Simulation summary

compound  symmetry  system  functional  remark  result
m-hafnium(IV) oxide  -  Ti$_{\mathrm{Hf}}$–V$_{\mathrm{Hf}}$  HSE06  the host may rearrange around Ti_Hf–v_Hf(0); Ti_Hf–v_Hf can rearrange into a lower defect; shallow levels aren't counted  highest stable charge 0 e
wurtzite GaN  P63mc  F on N's site next to Zn on Ga's site  HSE06  shallow levels aren't counted  highest stable charge 1 e; lowest stable charge -1 e
zinc-blende gallium monoarsenide  F$\bar{4}$3m, no. 216  Te$_{\mathrm{As}}$–H$_{\mathrm{i}}$  HSE06  shallow levels aren't counted  highest stable charge 2 e; lowest stable charge 0 e
ordered Hf$_{0.5}$Zr$_{0.5}$O$_2$  Pc, no. 7  Ta$_{\mathrm{Hf}}$–V$_{\mathrm{Hf}}$, ordered alloy  HSE06  the host may rearrange around Ta_Hf–v_Hf(+1); shallow levels aren't counted  highest stable charge 1 e
beta-gallium sesquioxide  -  O$_{\mathrm{i}}$  HSE06  shallow levels aren't counted  highest stable charge 1 e; lowest stable charge -2 e
β-Si3N4  P63/m  interstitial H  HSE06  shallow levels aren't counted  highest stable charge 1 e; lowest stable charge -1 e
Cu2O  Pn-3m  N on O's site next to a vacancy of O  HSE06  shallow levels aren't counted  highest stable charge 0 e; lowest stable charge -1 e
4H-SiC  P63mc  B on Si's site next to Ga on Si's site  HSE06  shallow levels aren't counted  highest stable charge 0 e; lowest stable charge -2 e
α-aluminum(III) oxide  R$\bar{3}$c, no. 167  F$_{\mathrm{O}}$–Zn$_{\mathrm{Al}}$  HSE06  shallow levels aren't counted  highest stable charge 1 e; lowest stable charge -2 e
diamond cubic elemental silicon  Fd$\bar{3}$m, no. 227  Au$_{\mathrm{Si}}$–Na$_{\mathrm{i}}$  HSE06  shallow levels aren't counted  highest stable charge 1 e; lowest stable charge -2 e
quartz (silicon(IV) oxide)  P3$_2$21, no. 154  Ge$_{\mathrm{Si}}$–S$_{\mathrm{O}}$  HSE06  Ge_Si–S_O(+3) may not be converged; the host may rearrange around Ge_Si–S_O(+3); shallow levels aren't counted  highest stable charge 3 e
sphalerite-type cadmium(II) telluride  -  Cl$_{\mathrm{Te}}$–V$_{\mathrm{Te}}$  HSE06  shallow levels aren't counted  highest stable charge 3 e
m-zirconium(IV) oxide  -  C$_{\mathrm{O}}$–V$_{\mathrm{O}}$  HSE06  C_O–v_O(+8) is lower with its parts further apart; the host may rearrange around C_O–v_O(+8); C_O–v_O(+8) may not be converged; shallow levels aren't counted  highest stable charge 8 e
hafnium(IV) silicate  I4$_1$/amd, no. 141  Ti$_{\mathrm{Hf}}$–H$_{\mathrm{i}}$  HSE06  shallow levels aren't counted  highest stable charge 1 e; lowest stable charge -3 e
wurtzite aluminium nitride  P6$_3$mc, no. 186  C$_{\mathrm{N}}$–H$_{\mathrm{i}}$  HSE06  C_N–H_i(+4) may not be converged; shallow levels aren't counted  highest stable charge 4 e
wurtzite zinc monoxide  P6$_3$mc, no. 186  Ag$_{\mathrm{Zn}}$–Mg$_{\mathrm{Zn}}$  HSE06  shallow levels aren't counted  highest stable charge 1 e; lowest stable charge -1 e